Computed values

* NiPt (R-3m): DFT-PBEsol magnetic moment per formula unit 1.01 μB
* AuRa2Sb (Fm-3m): DFT-r2SCAN magnetic moment per formula unit 0.00 μB
* MoGa26As27 (F-43m): DFT-r2SCAN magnetic moment per formula unit 0.00 μB
* SnGa3Pt2Li2 (R3m): DFT-r2SCAN magnetic moment per formula unit 0.00 μB
* Ag2Sc2Y (P4/mbm): DFT-r2SCAN magnetic moment per formula unit 1.31 μB
* Na2Fe5O8 (P-4): DFT-r2SCAN magnetic moment per formula unit 4.18 μB
* Al2Ca4Sb2Se3 (P63/mmc): DFT-r2SCAN magnetic moment per formula unit 0.00 μB
* AgCoLa2Sb4 (P4/nmm): DFT-r2SCAN (remark: the magnetic order is undecided) magnetic moment per formula unit 0.00 μB
* BaLiTe2 (P4/nmm): r2SCAN+rVV10 magnetic moment per formula unit 0.00 μB
* MoBe3N3 (P63/mmc): DFT-r2SCAN magnetic moment per formula unit 0.00 μB
* IrRu (Pmma): DFT-r2SCAN magnetic moment per formula unit 0.00 μB
* AuUCsTe3 (Cmcm): PBEsol+SOC (remark: other calculations of this phase find no net moment) magnetic moment per formula unit 1.67 μB
* BiRh4Nb4Sb3 (P-43m): DFT-HSE06 (remark: another spin order may be lower) magnetic moment per formula unit 4.00 μB
* SnAs3 (Pnnm): DFT-r2SCAN magnetic moment per formula unit 0.00 μB
* rubidium diselenite (Rb2Se2O5) (P1): DFT-r2SCAN magnetic moment per formula unit 0.00 μB
* Zr2FeCo2 (Immm): SCAN+rVV10 (remark: other calculations of this phase find no net moment) magnetic moment per formula unit 3.17 μB
* IrCoMo6 (Pm-3): PW91 (remark: another spin order may be lower) magnetic moment per formula unit 1.70 μB
* NdNaS2 (R-3m): r2SCAN0+D4 (remark: other calculations of this phase find no net moment) magnetic moment per formula unit 3.0 μB
* ZnNaP (P4/nmm): DFT-r2SCAN magnetic moment per formula unit 0.00 μB
* HfNa2S3 (C2/m): r2SCANh magnetic moment per formula unit 0.00 μB
* AlV4S8 (F-43m): r2SCAN+D3 magnetic moment per formula unit 5.00 μB
* Co7Ge4 (P-6m2): PW91 (remark: other calculations of this phase find no net moment) magnetic moment per formula unit 3.03 μB
* Cu15Mg8NiO32 (C2/m): r2SCAN+U magnetic moment per formula unit 3.00 μB
* WZnSr2N4 (P21/m): DFT-r2SCAN magnetic moment per formula unit 0.00 μB